Calculated properties

MgGaSbTe (Pmm2) by r2SCAN+rVV10 → weight loss as tellurium in the first decomposition step 37.2 %